N-Nb2O5 (C2/m), electrons
functional: HSE06 + SOC
thermopower S with 1e+18 carriers/cm³ at 900 K: -587 μV/K
thermopower S with 1e+19 carriers/cm³ at 900 K: -389 μV/K
thermopower S with 1e+20 carriers/cm³ at 900 K: -197 μV/K
thermopower S with 1e+21 carriers/cm³ at 900 K: -44 μV/K

tetradymite-type Bi$_2$Te$_2$Se
functional: r²SCAN+rVV10 and r²SCAN
wavenumber of the most intense infrared band: 73 1/cm
intensity of the strongest IR band: 2060 km/mol
total integrated IR intensity: 2331 km/mol
highest polar longitudinal optical phonon frequency: 158 1/cm

NaNiMnTe3 (P21/m)
functional: r2SCAN
Ni–Te nearest-neighbor distance: 2.54 Å
Mn–Te nearest-neighbor distance: 2.73 Å
Na–Te nearest-neighbor distance: 3.21 Å

BaIrSnGe2 (I4mm)
functional: r2SCAN
C11: 151 GPa
C12: 53.9 GPa
C13: 55.5 GPa
C33: 151 GPa
C44: 40.1 GPa
C66: 42.6 GPa

Li2HgSnTe4 (Pmn21)
functional: r²SCAN+rVV10
magnetic moment per atom: 0.00 Bohr magnetons per atom

Ca2MgBi2 (Cmc21)
functional: r²SCAN + SOC
remark: The undoped crystal's own electrons and holes change the coefficient by 10 μV/K or more up to 10¹⁸ per cm³ at 300 K, up to 10¹⁹ at 600 K and up to 10¹⁹ at 900 K, and the second set's often at heavier doping and lower temperature too. Those values, of which some even have their sign reversed, hang on the gap, and on giving electrons and holes the same relaxation time. r2SCAN usually makes a gap too narrow. HSE06 gives these bands a gap of 0.20 eV
intrinsic electrical conductivity divided by the relaxation time at 300 K: 0.058 ×10¹⁸ per Ω m s
intrinsic electrical conductivity divided by the relaxation time at 600 K: 0.60 ×10¹⁸ per Ω m s
intrinsic electrical conductivity divided by the relaxation time at 900 K: 1.6 ×10¹⁸ per Ω m s

HgTaPd (P4/nmm), lattice fixed to that of HgHfPd
functional: SevenNet-l3i5 (machine-learned potential)
softest optical mode frequency at q = 0 (negative if unstable): 10.82 1/cm

bcc chromium (311), film thickness 5.5 Å
functional: PBEsol
average distance from each atom to its closest neighbor: 2.258 Å
slab thickness d between the centres of the outermost atoms: 4.623 Å
shortest interatomic distance: 2.130 Å